- Pb2Ge5O12 (space group R-3, #148): r2SCAN+rVV10 unit cell volume (hexagonal axes, Z = 3) 824.8 Å³, volume per atom 14.47 Å³
- VCo3Zn2 (space group P-3m1, #164): DFT (r2SCAN) unit cell volume 69.96 Å³, number of atoms in the cell 6, volume per atom 11.66 Å³